r2SCAN run on TaNi4Ir (F-43m) finished: Drude plasma energy ħΩ_p = 3.40 eV, root-mean-square Fermi velocity = 3.00 ×10⁵ m/s, bulk resistivity × electron mean free path = 14.4 ×10⁻¹⁶ Ω m², spin polarization of the current = 28 %
r2SCAN run on Sc4Co3Pt (R-3m) finished: Drude plasma energy ħΩ_p = 4.40 eV, root-mean-square Fermi velocity = 5.90 ×10⁵ m/s, bulk resistivity × electron mean free path = 15.6 ×10⁻¹⁶ Ω m², minimum plasma frequency = 4.35 eV, ħω_p (max) = 4.50 eV, product of bulk resistivity and mean free path (ρ_0λ) along the optimal axis = 15.1 ×10⁻¹⁶ Ω m²
r2SCAN run on BaSrAg2Zn2 (P-3m1) finished: Drude plasma energy ħΩ_p = 4.47 eV, root-mean-square Fermi velocity = 6.11 ×10⁵ m/s, bulk resistivity × electron mean free path = 17.6 ×10⁻¹⁶ Ω m², minimum plasma frequency = 2.89 eV, ħω_p (max) = 5.08 eV, product of bulk resistivity and mean free path (ρ_0λ) along the optimal axis = 14.3 ×10⁻¹⁶ Ω m²
r2SCAN run on La2GaAl2 (C2/m) finished: Drude plasma energy ħΩ_p = 2.38 eV, root-mean-square Fermi velocity = 3.08 ×10⁵ m/s, bulk resistivity × electron mean free path = 28.6 ×10⁻¹⁶ Ω m², minimum plasma frequency = 2.18 eV, ħω_p (max) = 2.60 eV, product of bulk resistivity and mean free path (ρ_0λ) along the optimal axis = 23.7 ×10⁻¹⁶ Ω m²
r2SCAN run on Sc2AlB6 (Pbam) finished: Drude plasma energy ħΩ_p = 3.32 eV, root-mean-square Fermi velocity = 4.94 ×10⁵ m/s, bulk resistivity × electron mean free path = 24.0 ×10⁻¹⁶ Ω m², minimum plasma frequency = 1.88 eV, ħω_p (max) = 4.90 eV, product of bulk resistivity and mean free path (ρ_0λ) along the optimal axis = 11.6 ×10⁻¹⁶ Ω m²
r2SCAN run on MgPdAu4 (C2/m) finished: Drude plasma energy ħΩ_p = 6.55 eV, root-mean-square Fermi velocity = 9.88 ×10⁵ m/s, bulk resistivity × electron mean free path = 11.6 ×10⁻¹⁶ Ω m², minimum plasma frequency = 6.45 eV, ħω_p (max) = 6.70 eV, product of bulk resistivity and mean free path (ρ_0λ) along the optimal axis = 10.9 ×10⁻¹⁶ Ω m²
r2SCAN+U run on MgZn2Fe3O8 (R-3m) finished: Drude plasma energy ħΩ_p = 1.49 eV, root-mean-square Fermi velocity = 1.46 ×10⁵ m/s, bulk resistivity × electron mean free path = 34.7 ×10⁻¹⁶ Ω m², minimum plasma frequency = 0.10 eV, ħω_p (max) = 1.82 eV, product of bulk resistivity and mean free path (ρ_0λ) along the optimal axis = 23.2 ×10⁻¹⁶ Ω m²
r2SCAN run on TiFe4Ni15 (P4/mmm) finished: Drude plasma energy ħΩ_p = 3.82 eV, root-mean-square Fermi velocity = 3.20 ×10⁵ m/s, bulk resistivity × electron mean free path = 14.9 ×10⁻¹⁶ Ω m², minimum plasma frequency = 2.86 eV, ħω_p (max) = 4.22 eV, product of bulk resistivity and mean free path (ρ_0λ) along the optimal axis = 12.3 ×10⁻¹⁶ Ω m²
r2SCAN run on Ba3Pt3Zn (C2/m) finished: Drude plasma energy ħΩ_p = 2.11 eV, root-mean-square Fermi velocity = 3.51 ×10⁵ m/s, bulk resistivity × electron mean free path = 42.7 ×10⁻¹⁶ Ω m², minimum plasma frequency = 1.65 eV, ħω_p (max) = 2.39 eV, product of bulk resistivity and mean free path (ρ_0λ) along the optimal axis = 33.3 ×10⁻¹⁶ Ω m²
r2SCAN run on YAu3Zn3 (R-3) finished: Drude plasma energy ħΩ_p = 3.53 eV, root-mean-square Fermi velocity = 5.82 ×10⁵ m/s, bulk resistivity × electron mean free path = 24.6 ×10⁻¹⁶ Ω m², minimum plasma frequency = 3.48 eV, ħω_p (max) = 3.62 eV, product of bulk resistivity and mean free path (ρ_0λ) along the optimal axis = 22.1 ×10⁻¹⁶ Ω m²
r2SCAN run on ZrRuIrIn (F-43m) finished: Drude plasma energy ħΩ_p = 1.35 eV, root-mean-square Fermi velocity = 3.83 ×10⁵ m/s, bulk resistivity × electron mean free path = 119 ×10⁻¹⁶ Ω m²
r2SCAN run on LiCa2Si3 (Pnnm) finished: Drude plasma energy ħΩ_p = 2.53 eV, root-mean-square Fermi velocity = 5.57 ×10⁵ m/s, bulk resistivity × electron mean free path = 43.0 ×10⁻¹⁶ Ω m², minimum plasma frequency = 0.62 eV, ħω_p (max) = 3.84 eV, product of bulk resistivity and mean free path (ρ_0λ) along the optimal axis = 18.6 ×10⁻¹⁶ Ω m²
r2SCAN run on Nb5Mo4Zn (P4/mmm) finished: Drude plasma energy ħΩ_p = 4.97 eV, root-mean-square Fermi velocity = 5.43 ×10⁵ m/s, bulk resistivity × electron mean free path = 11.9 ×10⁻¹⁶ Ω m², minimum plasma frequency = 3.25 eV, ħω_p (max) = 5.63 eV, product of bulk resistivity and mean free path (ρ_0λ) along the optimal axis = 9.40 ×10⁻¹⁶ Ω m²
r2SCAN run on IrPtZn6 (Pmm2) finished: Drude plasma energy ħΩ_p = 5.56 eV, root-mean-square Fermi velocity = 7.55 ×10⁵ m/s, bulk resistivity × electron mean free path = 12.7 ×10⁻¹⁶ Ω m², minimum plasma frequency = 3.98 eV, ħω_p (max) = 7.17 eV, product of bulk resistivity and mean free path (ρ_0λ) along the optimal axis = 7.94 ×10⁻¹⁶ Ω m²
r2SCAN run on TaNb6Rh (Amm2) finished: Drude plasma energy ħΩ_p = 6.36 eV, root-mean-square Fermi velocity = 6.35 ×10⁵ m/s, bulk resistivity × electron mean free path = 8.22 ×10⁻¹⁶ Ω m², minimum plasma frequency = 6.14 eV, ħω_p (max) = 6.48 eV, product of bulk resistivity and mean free path (ρ_0λ) along the optimal axis = 7.94 ×10⁻¹⁶ Ω m²
r2SCAN run on Ir5In6 (Immm) finished: Drude plasma energy ħΩ_p = 4.11 eV, root-mean-square Fermi velocity = 5.89 ×10⁵ m/s, bulk resistivity × electron mean free path = 19.6 ×10⁻¹⁶ Ω m², minimum plasma frequency = 3.05 eV, ħω_p (max) = 5.26 eV, product of bulk resistivity and mean free path (ρ_0λ) along the optimal axis = 11.5 ×10⁻¹⁶ Ω m²
r2SCAN run on ScZrZn (Cmcm) finished: Drude plasma energy ħΩ_p = 2.72 eV, root-mean-square Fermi velocity = 2.92 ×10⁵ m/s, bulk resistivity × electron mean free path = 21.4 ×10⁻¹⁶ Ω m², minimum plasma frequency = 2.04 eV, ħω_p (max) = 3.61 eV, product of bulk resistivity and mean free path (ρ_0λ) along the optimal axis = 12.8 ×10⁻¹⁶ Ω m²
r2SCAN run on Ti3Ga7 (C2/m) finished: Drude plasma energy ħΩ_p = 3.75 eV, root-mean-square Fermi velocity = 4.29 ×10⁵ m/s, bulk resistivity × electron mean free path = 16.2 ×10⁻¹⁶ Ω m², minimum plasma frequency = 3.45 eV, ħω_p (max) = 3.93 eV, product of bulk resistivity and mean free path (ρ_0λ) along the optimal axis = 14.1 ×10⁻¹⁶ Ω m²
r2SCAN+rVV10 run on KTl2NpCl8 (P2/m) finished: Drude plasma energy ħΩ_p = 0.17 eV, root-mean-square Fermi velocity = 0.98 ×10⁵ m/s, minimum plasma frequency = 0.11 eV, ħω_p (max) = 0.25 eV, spin polarization of the current = 57 %
r2SCAN run on BaYMg4 (F-43m) finished: Drude plasma energy ħΩ_p = 3.25 eV, root-mean-square Fermi velocity = 4.23 ×10⁵ m/s, bulk resistivity × electron mean free path = 20.6 ×10⁻¹⁶ Ω m²
r2SCAN+rVV10 run on MnPdTe6 (R-3) finished: Drude plasma energy ħΩ_p = 4.07 eV, root-mean-square Fermi velocity = 5.88 ×10⁵ m/s, bulk resistivity × electron mean free path = 18.7 ×10⁻¹⁶ Ω m², minimum plasma frequency = 3.69 eV, ħω_p (max) = 4.74 eV, product of bulk resistivity and mean free path (ρ_0λ) along the optimal axis = 14.8 ×10⁻¹⁶ Ω m²
r2SCAN+rVV10 run on Na2Cu2TiTe4 (C2/m) finished: Drude plasma energy ħΩ_p = 0.92 eV, root-mean-square Fermi velocity = 2.53 ×10⁵ m/s, bulk resistivity × electron mean free path = 157 ×10⁻¹⁶ Ω m², minimum plasma frequency = 0.54 eV, ħω_p (max) = 1.21 eV, product of bulk resistivity and mean free path (ρ_0λ) along the optimal axis = 99.4 ×10⁻¹⁶ Ω m²
r2SCAN run on Mg3Ag2Zn3 (Pmmm) finished: Drude plasma energy ħΩ_p = 7.51 eV, root-mean-square Fermi velocity = 12.3 ×10⁵ m/s, bulk resistivity × electron mean free path = 11.1 ×10⁻¹⁶ Ω m², minimum plasma frequency = 6.97 eV, ħω_p (max) = 7.98 eV, product of bulk resistivity and mean free path (ρ_0λ) along the optimal axis = 10.1 ×10⁻¹⁶ Ω m²
r2SCAN run on WRh9Ga2 (P4/mmm) finished: Drude plasma energy ħΩ_p = 4.32 eV, root-mean-square Fermi velocity = 3.26 ×10⁵ m/s, bulk resistivity × electron mean free path = 9.46 ×10⁻¹⁶ Ω m², minimum plasma frequency = 3.24 eV, ħω_p (max) = 4.77 eV, product of bulk resistivity and mean free path (ρ_0λ) along the optimal axis = 7.85 ×10⁻¹⁶ Ω m²
r2SCAN run on Li4AgAl (Immm) finished: Drude plasma energy ħΩ_p = 5.43 eV, root-mean-square Fermi velocity = 7.98 ×10⁵ m/s, bulk resistivity × electron mean free path = 14.2 ×10⁻¹⁶ Ω m², minimum plasma frequency = 4.02 eV, ħω_p (max) = 6.60 eV, product of bulk resistivity and mean free path (ρ_0λ) along the optimal axis = 10.3 ×10⁻¹⁶ Ω m²
r2SCAN run on FeAu4 (I4/mmm) finished: Drude plasma energy ħΩ_p = 6.87 eV, root-mean-square Fermi velocity = 8.43 ×10⁵ m/s, bulk resistivity × electron mean free path = 10.2 ×10⁻¹⁶ Ω m², minimum plasma frequency = 6.46 eV, ħω_p (max) = 7.06 eV, product of bulk resistivity and mean free path (ρ_0λ) along the optimal axis = 9.02 ×10⁻¹⁶ Ω m²
r2SCAN run on Ti2V2Mo (C2/m) finished: Drude plasma energy ħΩ_p = 3.65 eV, root-mean-square Fermi velocity = 2.51 ×10⁵ m/s, bulk resistivity × electron mean free path = 9.94 ×10⁻¹⁶ Ω m², minimum plasma frequency = 2.76 eV, ħω_p (max) = 4.72 eV, product of bulk resistivity and mean free path (ρ_0λ) along the optimal axis = 6.12 ×10⁻¹⁶ Ω m²
r2SCAN run on TmPt2Si (Pnma) finished: Drude plasma energy ħΩ_p = 3.03 eV, root-mean-square Fermi velocity = 4.11 ×10⁵ m/s, bulk resistivity × electron mean free path = 23.3 ×10⁻¹⁶ Ω m², minimum plasma frequency = 2.43 eV, ħω_p (max) = 3.29 eV, product of bulk resistivity and mean free path (ρ_0λ) along the optimal axis = 19.5 ×10⁻¹⁶ Ω m²
r2SCAN run on Fe2Pd8Pt (C2/m) finished: Drude plasma energy ħΩ_p = 4.36 eV, root-mean-square Fermi velocity = 4.20 ×10⁵ m/s, bulk resistivity × electron mean free path = 14.3 ×10⁻¹⁶ Ω m², minimum plasma frequency = 3.93 eV, ħω_p (max) = 4.74 eV, product of bulk resistivity and mean free path (ρ_0λ) along the optimal axis = 12.8 ×10⁻¹⁶ Ω m²
r2SCAN run on Sr2MgPt3Ge4 (P-4m2) finished: Drude plasma energy ħΩ_p = 4.68 eV, root-mean-square Fermi velocity = 6.23 ×10⁵ m/s, bulk resistivity × electron mean free path = 14.7 ×10⁻¹⁶ Ω m², minimum plasma frequency = 3.66 eV, ħω_p (max) = 5.12 eV, product of bulk resistivity and mean free path (ρ_0λ) along the optimal axis = 12.5 ×10⁻¹⁶ Ω m²
r2SCAN run on TaV4Sb4 (I4/m) finished: Drude plasma energy ħΩ_p = 1.46 eV, root-mean-square Fermi velocity = 1.96 ×10⁵ m/s, bulk resistivity × electron mean free path = 48.0 ×10⁻¹⁶ Ω m², minimum plasma frequency = 1.16 eV, ħω_p (max) = 1.93 eV, product of bulk resistivity and mean free path (ρ_0λ) along the optimal axis = 28.6 ×10⁻¹⁶ Ω m²
r2SCAN run on Y6Co2Pd (Immm) finished: Drude plasma energy ħΩ_p = 1.53 eV, root-mean-square Fermi velocity = 1.60 ×10⁵ m/s, bulk resistivity × electron mean free path = 36.6 ×10⁻¹⁶ Ω m², minimum plasma frequency = 1.44 eV, ħω_p (max) = 1.61 eV, product of bulk resistivity and mean free path (ρ_0λ) along the optimal axis = 31.9 ×10⁻¹⁶ Ω m²